{"compound": "Mo5Mn", "space_group": "P4/mmm", "system": "(113) surface", "method": "r2SCAN meta-GGA", "surface formation energy [J/m²]": 3.02}
{"compound": "Mn5Si3 (10-12)", "space_group": "P63/mcm", "method": "r2SCAN meta-GGA", "surface formation energy [J/m²]": 1.73}
{"compound": "Mn2IrAl (110)", "space_group": "F-43m", "system": "film 6.2 angstroms in thickness", "method": "HSE06 hybrid DFT", "remark": "doubtful: it includes the strain energy of another functional's geometry", "surface formation energy [J/m²]": 1.73}
{"compound": "KY(SeO3)2 (100)", "space_group": "Pnma", "system": "top layer Se, then O, 2 O and Y", "method": "r2SCAN meta-GGA", "surface formation energy [J/m²]": 0.36}
{"compound": "La5Th3Ge6 (10-2)", "space_group": "P1", "method": "r2SCAN meta-GGA", "surface formation energy [J/m²]": 1.06}
{"compound": "Pb2Se5 (010)", "space_group": "P1", "method": "r²SCAN+rVV10", "remark": "may be polar", "surface formation energy [J/m²]": 0.39}
{"compound": "Ca2PdWO6 (10-1)", "space_group": "P21/c", "method": "r2SCAN meta-GGA", "surface formation energy [J/m²]": 0.68}
{"compound": "Ba5Ga2Bi5 (110)", "space_group": "C2/m", "system": "film 4.5 angstroms in thickness", "method": "PET-OMAD-S (machine-learned potential)", "surface formation energy [J/m²]": 0.49}
{"compound": "FeSi-type PtAl (110)", "system": "top layer Pt, then PtAl", "method": "r2SCAN meta-GGA", "surface formation energy [J/m²]": 2.01}
{"compound": "CaLaFe2O6 (010)", "space_group": "Pmn21", "system": "top layer 2 O, then Ca", "method": "r2SCAN meta-GGA", "surface formation energy [J/m²]": 0.99}
{"compound": "AgZnVO4 (100)", "space_group": "I-4", "system": "film 10.1 angstroms in thickness", "method": "PBEsol+U", "remark": "doubtful: it includes the strain energy of another functional's geometry", "surface formation energy [J/m²]": 0.55}
{"compound": "Ag2In3Sn2 (100)", "space_group": "C2/m", "system": "film 8.3 angstroms in thickness", "method": "PET-OMat-S (machine-learned potential)", "remark": "doubtful: the cells may differ in a second way, such as a distortion that only some of them made, so their differences needn't come from the stated change", "surface formation energy [J/m²]": 0.34}
{"compound": "Sr2Pd9Sb3 (11-2)", "space_group": "C2/c", "method": "r2SCAN meta-GGA", "surface formation energy [J/m²]": 1.01}
{"compound": "UMoO6", "space_group": "P21/c", "system": "(110) surface", "method": "r2SCAN meta-GGA", "surface formation energy [J/m²]": 0.31}
{"compound": "Tl2ZrSe3", "space_group": "P21/m", "system": "(100) surface", "method": "r2SCAN meta-GGA", "surface formation energy [J/m²]": 0.14}
{"compound": "BeCdGe2P4 (110)", "space_group": "I-4", "method": "r²SCAN+rVV10", "surface formation energy [J/m²]": 1.00}
{"compound": "LiGaBr4 (11-1)", "space_group": "P21/c", "method": "r²SCAN+rVV10", "surface formation energy [J/m²]": 0.17}
{"compound": "Y2ZrN3 (10-12)", "space_group": "P-3m1", "method": "r2SCAN meta-GGA", "surface formation energy [J/m²]": 1.27}
{"compound": "NiIrP6 (010)", "space_group": "C2/m", "method": "r2SCAN meta-GGA", "surface formation energy [J/m²]": 1.05}
{"compound": "ε-W2C (11-21)", "method": "r2SCAN meta-GGA", "surface formation energy [J/m²]": 2.49}
{"compound": "LiPoO2Br", "space_group": "P21/m", "system": "(010) surface, 6.1 Å film", "method": "r²SCAN+rVV10", "surface formation energy [J/m²]": 0.58}
{"compound": "NaTiWCo2As3 (01-14)", "space_group": "P3m1", "system": "spin-restricted", "method": "r2SCAN meta-GGA", "remark": "may be polar", "surface formation energy [J/m²]": 1.43}
{"compound": "MoN2 (10-17)", "space_group": "R-3m", "method": "r²SCAN+rVV10", "surface formation energy [J/m²]": 1.11}
{"compound": "Sc2Cu2Sn", "space_group": "P4/mbm", "system": "(101) surface, 4.7 Å film", "method": "r2SCAN meta-GGA", "surface formation energy [J/m²]": 1.51}